formula  symmetry  case  method  remark  result
tetragonal ordered Mg0.5Hg0.25Cd0.25S  I-42m  vacant magnesium site (Va_{Mg})  hybrid DFT (HSE06)  further charges may be stable  (4+/2+) CTL above the VBM 0.23 eV; (4+/2+) CTL below the CBM 2.36 eV; (2+/0) CTL above the VBM 1.03 eV; (2+/0) CTL below the CBM 1.55 eV; (0/2−) CTL above the VBM 1.34 eV; (0/2−) CTL below the CBM 1.25 eV
rhombohedral silver cadmium phosphide Ag2Cd3P10  R3m  interstitial hydrogen atom (H_{i})  r2SCAN with HSE06 band edges  -  (+/−) CTL above the VBM 1.06 eV; (+/−) CTL below the CBM 0.46 eV
orthorhombic Ti3O3N2  Cmcm  vacant nitrogen site (Va_{N})  hybrid DFT (HSE06)  -  (3+/+) CTL above the VBM 2.11 eV; (3+/+) CTL below the CBM 0.63 eV
wurtzite AlN  P63mc  C on N's site next to C on N's site  DFT (r2SCAN)  -  (2+/0) CTL above the VBM 0.80 eV; (0/−) CTL above the VBM 1.22 eV; (−/2−) CTL above the VBM 2.30 eV
Bi6ZnO7(PO4)2  C2  Al on Zn's site  hybrid DFT (HSE06)  further charges may be stable  (+/−) CTL above the VBM 3.92 eV; (+/−) CTL below the CBM 0.14 eV
orthorhombic CdGeAsP  I212121  oxygen-on-arsenic substitution (O_{As})  hybrid DFT (HSE06)  -  (+/−) CTL above the VBM 0.60 eV; (+/−) CTL below the CBM 0.46 eV
tetragonal silver beryllium tin sulfide Ag2BeSnS4  I-4  vacant silver site (Va_{Ag}), crystallographic site 2a located at 0, 0, 0  DD-RSH-CAM  further charges may be stable  (+/−) CTL above the VBM 0.18 eV; (+/−) CTL below the CBM 2.34 eV
α-quartz SiO2  -  complex formed by a sulfur-on-oxygen substitution and an interstitial fluorine atom (S_{O}–F_{i})  DFT (r2SCAN)  -  (+/0) CTL above the VBM 1.34 eV; (0/−) CTL above the VBM 2.87 eV